Task: estimate the r2SCAN+U result for LiNbO3-type FeScO3.
Answer: cell volume V (hexagonal axes, Z = 6) 326.7 Å³ and volume per atom 10.89 Å³

Task: estimate the PET-OMat-S (machine-learned potential) result for Co2PdSi2 [P4/mbm].
Answer: cell volume V 118.7 Å³ and number of atoms in the cell 10

Q: What does PET-OMAD-S (machine-learned potential) give for InAl3 [No. 194]?
A: The cell volume V (8 atoms) is 149.7 Å³.

Task: estimate the r²SCAN result for Ge2PbC2 [No. 46].
Answer: cell volume V (Z = 4) 350.4 Å³

Q: What does HSEsol give for Hf2MoFe [No. 225]?
A: The cell volume V is 260.6 Å³ and the number of atoms in the cell is 16.

Task: estimate the r²SCAN result for Si3GeO8 [No. 148].
Answer: cell volume V (hexagonal axes, 36 atoms) 274.3 Å³

Q: What does GGA-PBEsol give for ScGa2AlN4 [No. 25]?
A: The cell volume V (8 atoms) is 94.54 Å³.

Q: What does SevenNet-l3i5+D3(BJ) (machine-learned potential) give for AgGaSeTe [I212121]?
A: The cell volume V (Z = 4) is 438.6 Å³ and the volume per atom is 27.41 Å³.

Q: What does GGA-PBEsol give for LuScTa2O8 [No. 3]?
A: The cell volume V (Z = 1) is 143.9 Å³.

Task: estimate the r²SCAN result for Ca3MnN3 [No. 63].
Answer: cell volume V 425.6 Å³, number of formula units Z 4 and volume per atom 15.20 Å³

Task: estimate the r²SCAN result for SrCoSi3 [No. 107].
Answer: cell volume V 167.8 Å³ and number of atoms in the cell 10

Task: estimate the HSE result for MoSi2-type AlAu2.
Answer: cell volume V 98.46 Å³ and number of formula units Z 2

Q: What does DFT-LDA give for YPt2Li [No. 139]?
A: The cell volume V (Z = 2) is 133.0 Å³ and the volume per atom is 16.63 Å³.

Q: What does EAM (force field) give for ZrNi2Cu [I-4m2]?
A: The cell volume V is 104.8 Å³ and the number of atoms in the cell is 8.

Task: estimate the r2SCAN+rVV10 result for AgHg2InTe4 [No. 121].
Answer: cell volume V (16 atoms) 545.3 Å³

Task: estimate the HSE result for Sc3Co [No. 194] (remark: doubtful: it relaxed to a cell whose proportions differ from the given one's by over 8%).
Answer: cell volume V (Z = 2) 161.4 Å³

Q: What does r²SCAN give for CaAg5Zn7 [No. 44]?
A: The cell volume V (Z = 2) is 448.2 Å³ and the volume per atom is 17.24 Å³.

Q: What does GGA-PBEsol give for Cr3B4 [Immm]?
A: The cell volume V is 108.9 Å³, the number of formula units Z is 2 and the volume per atom is 7.780 Å³.

Q: What does DFT-LDA give for lead zirconium oxide (PbZrO3) [No. 99]?
A: The cell volume V (5 atoms) is 70.43 Å³.

Q: What does r²SCAN give for Ba2Ru2O7 [No. 5]?
A: The cell volume V is 339.7 Å³, the number of formula units Z is 2 and the volume per atom is 15.44 Å³.

Q: What does rVV10 give for Al2Te5 [No. 2] (remark: doubtful: it relaxed to a cell whose proportions differ from the given one's by over 8%)?
A: The cell volume V is 232.6 Å³ and the number of formula units Z is 1.

Q: What does MS1 give for FrRbK2Br4 [No. 10]?
A: The cell volume V (8 atoms) is 340.2 Å³ and the volume per atom is 42.52 Å³.

Q: What does GFN1-xTB (tight binding) give for MgCdGa4O8 [No. 216]?
A: The cell volume V is 648.0 Å³ and the number of formula units Z is 4.

Task: estimate the r2SCAN+rVV10 result for Cs3Au2Br [No. 123].
Answer: cell volume V 225.3 Å³ and number of formula units Z 1